DFT results

| formula | space group | method | remark | result |
|---|---|---|---|---|
| BaRh2Ge2As4 | P-3m1, #164 | r2SCAN meta-GGA | - | unit-cell volume 184.1 Å³; number of formula units Z 1 |
| Co3N (tricobalt nitride) | P6322, #182 | HISS | doubtful: the cell isn't fully relaxed | volume of the conventional unit cell (Z = 2) 86.66 Å³ |
| MgMnSiO4 (magnesium manganese silicate) | Pnma, #62 | r2SCAN+U | - | unit cell volume (28 atoms) 309.7 Å³; volume per atom 11.06 Å³ |
| intermetallic Ti2Cr | I4/mmm, #139 | DFT (PBEsol) | - | conventional cell volume 87.44 Å³; number of atoms in the cell 6; volume per atom 14.57 Å³ |